Simulation summary

crystal	symmetry	theory	result
Ba<sub>2</sub>ZrTiO<sub>6</sub>	P4/mmm	DFT-LDA	cell volume V 133.1 Å³; number of formula units Z 1
LaY<sub>2</sub>Co<sub>2</sub>B<sub>2</sub>O<sub>3</sub>	I4/mmm	PET-OMat-S (machine-learned potential)	unit cell volume (20 atoms) 251.6 Å³; volume per atom 12.58 Å³
AgVF<sub>6</sub>	R-3	PET-MAD-S 1.6+D3(BJ) (machine-learned potential)	unit cell volume (hexagonal axes, 24 atoms) 321.6 Å³; volume per atom 13.40 Å³
RbCaYTe<sub>3</sub>	Cmcm	MACE-MPA-0 (machine-learned potential)	volume of the conventional unit cell 950.2 Å³; number of formula units Z 4
MnPd	P4/mmm	OFR2	volume of the unit cell (2 atoms) 28.18 Å³; volume per atom 14.09 Å³
NaLuS<sub>2</sub> (sodium lutetium sulfide)	R-3m	DFT-LDA	volume of the unit cell (hexagonal axes) 243.3 Å³; number of formula units Z 3; volume per atom 20.27 Å³
wurtzite gallium arsenide	P6<sub>3</sub>mc	PBEsol+D3(BJ)	volume of the conventional unit cell 90.04 Å³; number of atoms in the cell 4; volume per atom 22.51 Å³
BeZnS<sub>2</sub>	Pmc2<sub>1</sub>	r2SCAN+SOC	unit-cell volume (Z = 2) 135.0 Å³
MoVTe<sub>4</sub>	P-6m2	r2SCAN+rVV10	unit cell volume 155.5 Å³; number of formula units Z 1
RbLi2AcF6	P4/mmm	r²SCAN	unit cell volume (Z = 1) 126.2 Å³
YGe<sub>3</sub>	Cmcm	MACE-MPA-0 (machine-learned potential)	volume of the unit cell (16 atoms) 337.8 Å³; volume per atom 21.11 Å³
Hf4AuSi4	C2/m	r²SCAN	unit cell volume 305.5 Å³; number of formula units Z 2
MgSO<sub>4</sub> (magnesium sulfate)	I4<sub>1</sub>/a	r²SCAN	conventional cell volume 275.3 Å³; number of formula units Z 4
Ta<sub>2</sub>AuCu	Pmmm	GGA-PBE	unit cell volume (4 atoms) 65.88 Å³
TaZnGaSi	I-4m2	rMS-RPBEl	unit cell volume 119.4 Å³; number of atoms in the cell 8
Zr<sub>2</sub>MoC<sub>2</sub>N	P-3m1	GGA-PBEsol	unit-cell volume (Z = 1) 68.86 Å³
SnPbGe<sub>2</sub>	Pmc2<sub>1</sub>	SevenNet-0 (machine-learned potential)	volume of the conventional unit cell (8 atoms) 255.8 Å³
Tb<sub>2</sub>Ni<sub>2</sub>Cd	Cmmm	r²SCAN	cell volume V (10 atoms) 202.0 Å³
Fe<sub>5</sub>Ge<sub>2</sub>	R-3m	r²SCAN	volume of the conventional unit cell (hexagonal axes) 260.6 Å³; number of formula units Z 3
Th3In5	Cmcm	PET-OMat-S (machine-learned potential)	cell volume 898.3 Å³; number of atoms in the cell 32
Rh12ZnB6	Im-3	r²SCAN	volume of the unit cell (38 atoms) 434.3 Å³
YAgCuSi<sub>2</sub>	I-4m2	HSE	cell volume V (Z = 2) 171.4 Å³
MgYAu<sub>4</sub>	F-43m	r2SCAN+rVV10	unit cell volume 471.8 Å³; number of formula units Z 4
AlGaP<sub>2</sub>	Pmn2<sub>1</sub>	MACE-MPA-0 (machine-learned potential)	conventional cell volume 174.1 Å³; number of formula units Z 2